Computed values

Within PET-OMat-S (machine-learned potential), tetragonal intermetallic VIr₄Ni₃ (space group I4/mmm) is found to have a C44 of 165.2 GPa, a ν_VRH of 0.289, a v_L (polycrystal) of 5.266 km s⁻¹, a polycrystalline shear wave velocity of 2.870 km s⁻¹ and a Debye temperature derived from elastic moduli of 405.5 K. Ca10(PO4)6S (space group P-3) was studied in r²SCAN shifted to the HSE06 gap, where its direct-transition absorption onset at α = 1 × 10⁴ cm⁻¹ equals 5.85 eV, its computed offset of the absorption onset above the band gap equals 0.65 eV, its direct-transition absorption onset at α = 10 × 10⁴ cm⁻¹ equals 5.96 eV, its direct contribution to the absorption coefficient at 589 nm equals 0.00 per μm and its theoretical maximum power conversion efficiency of a 0.5 μm thick solar cell from direct absorption equals 0.0 %. triclinic CaZnUO₅ (calcium zinc uranium oxide) (space group P1̄) was studied in r²SCAN+rVV10, where its computed energy gap equals 1.90 eV. orthorhombic Sr₄GaRuO₈ (strontium gallium ruthenium oxide) (space group Cmmm) was studied in r2SCAN, where its root-mean-square displacement of ruthenium atoms along a at 298 K equals 0.052 Å, its u_rms(Ru) along b at 298 K equals 0.058 Å, its u_rms of Ru along c at 298 K equals 0.052 Å, its root-mean-square displacement of oxygen atoms along a at 298 K equals 0.091 Å, its u_rms(O) along b at 298 K equals 0.086 Å and its u_rms of O along c at 298 K equals 0.091 Å. monoclinic intermetallic La₂Ag₂Ga₃ (space group C2/m) was studied in r2SCAN, where its reflectance at 450 nm equals 54 %, its reflectance at 550 nm equals 58 %, its reflectance at 633 nm equals 57 % and its reflectance at 650 nm equals 56 %. Within r2SCAN, orthorhombic MnCoGe (manganese cobalt germanide) (space group Pnma) is found to have a S11 at 0 K of 8.37 1/TPa, a S22 at 0 K of 7.56 1/TPa, a S33 at 0 K of 7.11 1/TPa, a S12 at 0 K of -1.19 1/TPa, a S13 at 0 K of -2.76 1/TPa and a S23 at 0 K of -3.84 1/TPa. Within r2SCAN, rhombohedral O₅₆SbV₁₅Zr₈ (space group R3) is found to have a ρ of 2.96 g cm⁻³, a ΔE vs. competing phases of 15 meV/atom and a cohesive energy E_c of 6.29 eV atom⁻¹. Hg(ClO3)(OH) (space group Pbcm) was studied in r²SCAN+rVV10, where its average partial charge on mercury by Bader partitioning equals 1.19 e, its average partial charge on hydrogen by Bader partitioning equals 0.64 e, its average partial charge on chlorine by Bader partitioning equals 2.14 e and its average partial charge on oxygen by Bader partitioning equals -0.99 e.